Computed values

LaYAg2Bi4 (P4mm) was studied in r2SCAN+rVV10, where its E_above_hull equals 23 meV per atom, its atomization energy per atom equals 3.75 eV per atom, its electronic DOS g(EF) equals 0.40 per eV per atom, its unrenormalized Sommerfeld coefficient γ0 equals 7.52 mJ/(mol K²), its calculated density equals 9.84 g/cc and its SOC-corrected formation energy equals -0.598 eV per atom. Within DFT-r2SCAN, Ce2NpN4 (Pbam) is found to have an E_above_hull of 0.0 meV per atom, an atomization energy per atom of 6.12 eV per atom, an electronic DOS g(EF) of 0.47 per eV per atom, an unrenormalized Sommerfeld coefficient γ0 of 7.84 mJ/(mol K²), a calculated density of 8.89 g/cc and a SOC-corrected formation energy of -1.658 eV per atom. Pd4AgAu4 (I4/mmm) was studied in DFT-r2SCAN, where its E_above_hull equals 13 meV per atom, its atomization energy per atom equals 3.76 eV per atom, its electronic DOS g(EF) equals 0.46 per eV per atom, its unrenormalized Sommerfeld coefficient γ0 equals 9.72 mJ/(mol K²), its calculated density equals 14.99 g/cc and its SOC-corrected formation energy equals -0.109 eV per atom. Within DFT-r2SCAN, MnAu4Zn2 (I4/mmm) is found to have an E_above_hull of 77 meV per atom, an atomization energy per atom of 3.02 eV per atom, an electronic DOS g(EF) of 0.37 per eV per atom, an unrenormalized Sommerfeld coefficient γ0 of 6.02 mJ/(mol K²), a calculated density of 13.3 g/cc and a SOC-corrected formation energy of -0.194 eV per atom. Within DFT-r2SCAN, Y3Pt4Ga2 (C2/m) is found to have an E_above_hull of 77 meV per atom, an atomization energy per atom of 5.67 eV per atom, an electronic DOS g(EF) of 0.49 per eV per atom, an unrenormalized Sommerfeld coefficient γ0 of 10.35 mJ/(mol K²), a calculated density of 10.78 g/cc and a SOC-corrected formation energy of -1.120 eV per atom. BaCaMgIn (F-43m) was studied in DFT-r2SCAN, where its E_above_hull equals 65 meV per atom, its atomization energy per atom equals 2.37 eV per atom, its electronic DOS g(EF) equals 0.72 per eV per atom, its unrenormalized Sommerfeld coefficient γ0 equals 6.80 mJ/(mol K²) and its calculated density equals 3.82 g/cc. Within DFT-r2SCAN, Fe3Al (triiron aluminide) (Fm-3m) is found to have an E_above_hull of 41 meV per atom, an atomization energy per atom of 4.54 eV per atom, an electronic DOS g(EF) of 1.13 per eV per atom, an unrenormalized Sommerfeld coefficient γ0 of 10.64 mJ/(mol K²) and a calculated density of 6.67 g/cc. In experiments on Fe3Al (Fm-3m), the density is 6.7 g/cm³. Ti2NiIrCu2Ga2 (P-4m2) was studied in DFT-r2SCAN, where its E_above_hull equals 77 meV per atom, its atomization energy per atom equals 4.81 eV per atom, its electronic DOS g(EF) equals 0.62 per eV per atom, its unrenormalized Sommerfeld coefficient γ0 equals 11.60 mJ/(mol K²), its calculated density equals 9.50 g/cc and its SOC-corrected formation energy equals -0.483 eV per atom. Within DFT-r2SCAN, Sc6InAl (P4/mmm) is found to have an E_above_hull of 27 meV per atom, an atomization energy per atom of 4.08 eV per atom, an electronic DOS g(EF) of 0.67 per eV per atom, an unrenormalized Sommerfeld coefficient γ0 of 12.64 mJ/(mol K²) and a calculated density of 3.79 g/cc. NbW3 (P4/mmm) was studied in DFT-r2SCAN, where its E_above_hull equals 10 meV per atom, its atomization energy per atom equals 7.64 eV per atom, its electronic DOS g(EF) equals 0.37 per eV per atom, its unrenormalized Sommerfeld coefficient γ0 equals 3.52 mJ/(mol K²), its calculated density equals 16.39 g/cc and its SOC-corrected formation energy equals -0.044 eV per atom. SrCa2Au2 (Cmc21) was studied in DFT-r2SCAN, where its E_above_hull equals 58 meV per atom, its atomization energy per atom equals 3.24 eV per atom, its electronic DOS g(EF) equals 0.53 per eV per atom, its unrenormalized Sommerfeld coefficient γ0 equals 6.25 mJ/(mol K²), its calculated density equals 6.13 g/cc and its SOC-corrected formation energy equals -0.686 eV per atom. YHf2Ga2 (P4/mbm) was studied in DFT-r2SCAN, where its E_above_hull equals 169 meV per atom, its atomization energy per atom equals 4.92 eV per atom, its electronic DOS g(EF) equals 0.74 per eV per atom, its unrenormalized Sommerfeld coefficient γ0 equals 8.75 mJ/(mol K²), its calculated density equals 9.42 g/cc and its SOC-corrected formation energy equals -0.417 eV per atom. Within DFT-r2SCAN, La2Rh2PdSi3 (Amm2) is found to have an E_above_hull of 0.0 meV per atom, an atomization energy per atom of 5.70 eV per atom, an electronic DOS g(EF) of 0.43 per eV per atom, an unrenormalized Sommerfeld coefficient γ0 of 8.00 mJ/(mol K²) and a calculated density of 7.32 g/cc. Within DFT-r2SCAN, Cu8Ge (I4/mmm) is found to have an E_above_hull of 10 meV per atom, an atomization energy per atom of 3.88 eV per atom, an electronic DOS g(EF) of 0.28 per eV per atom, an unrenormalized Sommerfeld coefficient γ0 of 6.03 mJ/(mol K²) and a calculated density of 9.06 g/cc. CaMg3Ir (P21/m) was studied in DFT-r2SCAN, where its E_above_hull equals 98 meV per atom, its atomization energy per atom equals 3.10 eV per atom, its electronic DOS g(EF) equals 0.38 per eV per atom, its unrenormalized Sommerfeld coefficient γ0 equals 4.55 mJ/(mol K²), its calculated density equals 4.47 g/cc and its SOC-corrected formation energy equals -0.218 eV per atom. Within DFT-r2SCAN, GdOs2 (P63/mmc) is found to have an E_above_hull of 0.0 meV per atom, an atomization energy per atom of 7.00 eV per atom, an electronic DOS g(EF) of 0.88 per eV per atom, an unrenormalized Sommerfeld coefficient γ0 of 6.21 mJ/(mol K²), a calculated density of 16.45 g/cc and a SOC-corrected formation energy of -0.282 eV per atom. Within DFT-r2SCAN, SrZn2GaAl (I4mm) is found to have an E_above_hull of 42 meV per atom, an atomization energy per atom of 2.57 eV per atom, an electronic DOS g(EF) of 0.33 per eV per atom, an unrenormalized Sommerfeld coefficient γ0 of 3.85 mJ/(mol K²) and a calculated density of 5.10 g/cc. Ca2Ni4GeSb3 (P-4m2) was studied in DFT-r2SCAN, where its E_above_hull equals 43 meV per atom, its atomization energy per atom equals 3.98 eV per atom, its electronic DOS g(EF) equals 0.52 per eV per atom, its unrenormalized Sommerfeld coefficient γ0 equals 12.2 mJ/(mol K²), its calculated density equals 6.68 g/cc and its SOC-corrected formation energy equals -0.544 eV per atom. La5Mg2Sn (I4/mmm) was studied in DFT-r2SCAN, where its E_above_hull equals 90 meV per atom, its atomization energy per atom equals 3.55 eV per atom, its electronic DOS g(EF) equals 1.02 per eV per atom, its unrenormalized Sommerfeld coefficient γ0 equals 19.28 mJ/(mol K²), its calculated density equals 5.53 g/cc and its SOC-corrected formation energy equals -0.255 eV per atom. Within DFT-r2SCAN, Zr3Pd (Pm-3n) is found to have an E_above_hull of 75 meV per atom, an atomization energy per atom of 5.59 eV per atom, an electronic DOS g(EF) of 1.29 per eV per atom, an unrenormalized Sommerfeld coefficient γ0 of 12.16 mJ/(mol K²) and a calculated density of 7.70 g/cc. Within r2SCAN+rVV10, Y6Ge3TeSe2 (C2/m) is found to have an E_above_hull of 24 meV per atom, an atomization energy per atom of 5.41 eV per atom, an electronic DOS g(EF) of 0.12 per eV per atom, an unrenormalized Sommerfeld coefficient γ0 of 3.5 mJ/(mol K²), a calculated density of 5.58 g/cc and a SOC-corrected formation energy of -1.560 eV per atom. Zr3Co6Si2 (Im-3m) was studied in DFT-r2SCAN, where its E_above_hull equals 34 meV per atom, its atomization energy per atom equals 5.48 eV per atom, its electronic DOS g(EF) equals 0.85 per eV per atom, its unrenormalized Sommerfeld coefficient γ0 equals 22.1 mJ/(mol K²) and its calculated density equals 7.60 g/cc. Ag7S5 (C2/m) was studied in DFT-r2SCAN, where its E_above_hull equals 65 meV per atom, its atomization energy per atom equals 2.95 eV per atom, its electronic DOS g(EF) equals 0.31 per eV per atom, its unrenormalized Sommerfeld coefficient γ0 equals 8.8 mJ/(mol K²) and its calculated density equals 6.53 g/cc. MnIr3Al2 (P-3m1) was studied in DFT-r2SCAN, where its E_above_hull equals 0.0 meV per atom, its atomization energy per atom equals 6.16 eV per atom, its electronic DOS g(EF) equals 0.23 per eV per atom, its unrenormalized Sommerfeld coefficient γ0 equals 3.30 mJ/(mol K²), its calculated density equals 13.93 g/cc and its SOC-corrected formation energy equals -0.840 eV per atom. Zr2CoPt3Si4 (P-4m2) was studied in DFT-r2SCAN, where its E_above_hull equals 26 meV per atom, its atomization energy per atom equals 6.13 eV per atom, its electronic DOS g(EF) equals 0.15 per eV per atom, its unrenormalized Sommerfeld coefficient γ0 equals 3.5 mJ/(mol K²), its calculated density equals 10.05 g/cc and its SOC-corrected formation energy equals -0.946 eV per atom. Sn5Sb (P6/mmm) was studied in DFT-r2SCAN, where its E_above_hull equals 143 meV per atom, its atomization energy per atom equals 3.01 eV per atom, its electronic DOS g(EF) equals 0.44 per eV per atom, its unrenormalized Sommerfeld coefficient γ0 equals 6.24 mJ/(mol K²), its calculated density equals 7.08 g/cc and its SOC-corrected formation energy equals 0.139 eV per atom. Within r2SCAN+rVV10, BaCu2BiSb (P4/nmm) is found to have an E_above_hull of 23 meV per atom, an atomization energy per atom of 3.67 eV per atom, an electronic DOS g(EF) of 0.31 per eV per atom, an unrenormalized Sommerfeld coefficient γ0 of 3.70 mJ/(mol K²), a calculated density of 8.17 g/cc and a SOC-corrected formation energy of -0.486 eV per atom. Within DFT-r2SCAN, Hf2TiNi3PdAs4 (Pm) is found to have an E_above_hull of 24 meV per atom, an atomization energy per atom of 5.05 eV per atom, an electronic DOS g(EF) of 0.17 per eV per atom, an unrenormalized Sommerfeld coefficient γ0 of 4.3 mJ/(mol K²), a calculated density of 9.28 g/cc and a SOC-corrected formation energy of -0.777 eV per atom. CaYCu4 (Immm) was studied in DFT-r2SCAN, where its E_above_hull equals 38 meV per atom, its atomization energy per atom equals 3.77 eV per atom, its electronic DOS g(EF) equals 0.58 per eV per atom, its unrenormalized Sommerfeld coefficient γ0 equals 8.16 mJ/(mol K²) and its calculated density equals 5.65 g/cc. NbMnAs (Pnma) was studied in DFT-r2SCAN, where its E_above_hull equals 2 meV per atom, its atomization energy per atom equals 4.70 eV per atom, its electronic DOS g(EF) equals 0.45 per eV per atom, its unrenormalized Sommerfeld coefficient γ0 equals 3.21 mJ/(mol K²) and its calculated density equals 8.20 g/cc. Within r2SCAN+rVV10, Ag2PaBr8 (C2/m) is found to have an E_above_hull of 54 meV per atom, an atomization energy per atom of 3.26 eV per atom, an electronic DOS g(EF) of 0.17 per eV per atom, an unrenormalized Sommerfeld coefficient γ0 of 4.3 mJ/(mol K²), a calculated density of 4.98 g/cc and a SOC-corrected formation energy of -0.983 eV per atom. Within DFT-r2SCAN, ScMo2 (Fd-3m) is found to have an E_above_hull of 22 meV per atom, an atomization energy per atom of 5.07 eV per atom, an electronic DOS g(EF) of 1.01 per eV per atom, an unrenormalized Sommerfeld coefficient γ0 of 7.14 mJ/(mol K²) and a calculated density of 7.24 g/cc.